{"compound": "Sr2La4As3O2", "space_group": "I4/mmm", "method": "r2SCAN+rVV10", "EFG tensor eigenvalue Vzz for Sr [×10²¹ V/m²]": -9.46, "EFG asymmetry parameter η at the Sr site": 0.00, "Sr quadrupolar coupling constant CQ (absolute value) [MHz]": 69.7, "highest zero-field quadrupole resonance frequency of the Sr nuclei [MHz]": 11.6, "EFG tensor eigenvalue Vzz for La [×10²¹ V/m²]": -13.0, "EFG asymmetry parameter η at the La site": 0.41}
{"compound": "BaMg3", "space_group": "Cmcm", "method": "r²SCAN", "EFG tensor eigenvalue Vzz for Ba [×10²¹ V/m²]": -5.35, "EFG asymmetry parameter η at the Ba site": 0.22, "Ba quadrupolar coupling constant CQ (absolute value) [MHz]": 30.5, "highest zero-field quadrupole resonance frequency of the Ba nuclei [MHz]": 15.4}
{"compound": "ScPoAt", "space_group": "Pmmn", "method": "r2SCAN+rVV10", "EFG tensor eigenvalue Vzz for At [×10²¹ V/m²]": -41.7, "EFG asymmetry parameter η at the At site": 0.01}
{"compound": "SrYCuS3", "space_group": "Pnma", "method": "r²SCAN", "EFG tensor eigenvalue Vzz for Sr [×10²¹ V/m²]": 1.60, "EFG asymmetry parameter η at the Sr site": 0.73, "Sr quadrupolar coupling constant CQ (absolute value) [MHz]": 11.8, "highest zero-field quadrupole resonance frequency of the Sr nuclei [MHz]": 1.87, "EFG tensor eigenvalue Vzz for Y [×10²¹ V/m²]": -1.47, "EFG asymmetry parameter η at the Y site": 0.93}
{"compound": "TlSc2PuO8 (thallium scandium plutonium oxide)", "space_group": "Cmmm", "method": "r²SCAN", "EFG tensor eigenvalue Vzz for Tl [×10²¹ V/m²]": -41.8, "EFG asymmetry parameter η at the Tl site": 0.54, "EFG tensor eigenvalue Vzz for Sc [×10²¹ V/m²]": 2.82, "EFG asymmetry parameter η at the Sc site": 0.79, "Sc quadrupolar coupling constant CQ (absolute value) [MHz]": 15.0, "highest zero-field quadrupole resonance frequency of the Sc nuclei [MHz]": 3.00}
{"compound": "CaPb2I6 (calcium lead iodide)", "space_group": "R-3m", "method": "r2SCAN+rVV10", "EFG tensor eigenvalue Vzz for Ca [×10²¹ V/m²]": 0.37, "EFG asymmetry parameter η at the Ca site": 0.00, "Ca quadrupolar coupling constant CQ (absolute value) [MHz]": 0.365, "highest zero-field quadrupole resonance frequency of the Ca nuclei [MHz]": 0.078, "EFG tensor eigenvalue Vzz for Pb [×10²¹ V/m²]": 1.05, "EFG asymmetry parameter η at the Pb site": 0.00}
{"compound": "BaSn(IO3)6", "space_group": "R3", "method": "r²SCAN", "EFG tensor eigenvalue Vzz for Ba [×10²¹ V/m²]": 6.75, "EFG asymmetry parameter η at the Ba site": 0.00, "Ba quadrupolar coupling constant CQ (absolute value) [MHz]": 38.5, "highest zero-field quadrupole resonance frequency of the Ba nuclei [MHz]": 19.3, "EFG tensor eigenvalue Vzz for Sn [×10²¹ V/m²]": -0.25, "EFG asymmetry parameter η at the Sn site": 0.00}
{"compound": "SrTiAsF", "space_group": "P4/nmm", "method": "r²SCAN", "EFG tensor eigenvalue Vzz for F [×10²¹ V/m²]": 0.81, "EFG asymmetry parameter η at the F site": 0.00}
{"compound": "Zr6Pt2P", "space_group": "P-62m", "method": "r²SCAN", "EFG tensor eigenvalue Vzz for P [×10²¹ V/m²]": -1.97, "EFG asymmetry parameter η at the P site": 0.00}
{"compound": "intermetallic Pd6Bi", "space_group": "R-3m", "method": "r²SCAN", "EFG tensor eigenvalue Vzz for Bi [×10²¹ V/m²]": 4.31, "EFG asymmetry parameter η at the Bi site": 0.00, "Bi quadrupolar coupling constant CQ (absolute value) [MHz]": 44.0, "highest zero-field quadrupole resonance frequency of the Bi nuclei [MHz]": 7.33}
{"compound": "K2Na3LiI6 (potassium sodium lithium iodide)", "space_group": "C2/m", "method": "r2SCAN+rVV10", "EFG tensor eigenvalue Vzz for K [×10²¹ V/m²]": 0.30, "EFG asymmetry parameter η at the K site": 0.73, "K quadrupolar coupling constant CQ (absolute value) [MHz]": 0.436, "highest zero-field quadrupole resonance frequency of the K nuclei [MHz]": 0.237, "EFG tensor eigenvalue Vzz for Li [×10²¹ V/m²]": 0.016, "EFG asymmetry parameter η at the Li site": 0.26}
{"compound": "Nb2O5 (niobium oxide)", "space_group": "C2", "method": "r²SCAN", "EFG tensor eigenvalue Vzz for Nb [×10²¹ V/m²]": -16.7, "EFG asymmetry parameter η at the Nb site": 0.85, "Nb quadrupolar coupling constant CQ (absolute value) [MHz]": 130, "highest zero-field quadrupole resonance frequency of the Nb nuclei [MHz]": 20.3}
{"compound": "intermetallic Ca3MgAl8", "space_group": "R3m", "method": "r²SCAN", "EFG tensor eigenvalue Vzz for Mg [×10²¹ V/m²]": -0.13, "EFG asymmetry parameter η at the Mg site": 0.00, "Mg quadrupolar coupling constant CQ (absolute value) [MHz]": 0.647, "highest zero-field quadrupole resonance frequency of the Mg nuclei [MHz]": 0.194}
{"compound": "Ca4IrAg", "space_group": "C2/c", "method": "r²SCAN", "EFG tensor eigenvalue Vzz for Ag [×10²¹ V/m²]": 3.10, "EFG asymmetry parameter η at the Ag site": 0.79}
{"compound": "Ac6CrSi2S14", "space_group": "P1", "method": "r2SCAN+rVV10", "EFG tensor eigenvalue Vzz for Cr [×10²¹ V/m²]": -5.13, "EFG asymmetry parameter η at the Cr site": 0.05, "Cr quadrupolar coupling constant CQ (absolute value) [MHz]": 18.6, "highest zero-field quadrupole resonance frequency of the Cr nuclei [MHz]": 9.30}
{"compound": "RbAg4Cl7 (rubidium silver chloride)", "space_group": "Immm", "method": "r2SCAN+rVV10", "EFG tensor eigenvalue Vzz for Rb [×10²¹ V/m²]": -0.91, "EFG asymmetry parameter η at the Rb site": 0.18, "Rb quadrupolar coupling constant CQ (absolute value) [MHz]": 2.95, "highest zero-field quadrupole resonance frequency of the Rb nuclei [MHz]": 1.48}